Simulation summary

## K3AuTe (space group Cmcm)
r2SCAN meta-GGA results
net magnetic moment: 0.00 μB/formula unit

## Co2AgCu2 (space group I4mm)
DFT-LDA results
remark: another spin order may be lower
magnetic moment: 2.90 μB per formula unit

## LiCo2P2O8 (space group C2)
PBE+U results
magnetic moment: 0.00 μB per formula unit

## Fe4Ni15As (space group C2/m)
r2SCAN meta-GGA results
magnetic moment: 22.72 μB per formula unit

## Ir3Zn (space group Pmmn)
r2SCAN meta-GGA results
total magnetic moment: 0.00 μB per formula unit

## Ti3Cu2In3 (space group P-62m)
GGA-PBEsol results
net moment: 0.26 μB/formula unit

## Ir2Cu3 (space group R-3m)
GGA-PBEsol results
magnetic moment per formula unit: 0.00 μB

## Sc2HfFe5Co (space group P-3m1)
r2SCAN meta-GGA results
total spin moment: 10.32 μB/formula unit

## PdHg (space group P63/mmc)
r2SCAN meta-GGA results
net magnetic moment per formula unit: 0.00 μB

## HgCrF8 (space group R-3)
r2SCAN+rVV10 results
magnetic moment: 0.00 μB/formula unit

## C14 Laves phase TiFe2 (space group P6_3/mmc)
WC results
net moment: 0.96 μB/formula unit

## CoNi (space group P-3m1)
GGA-PBEsol results
total spin moment per formula unit: 2.25 μB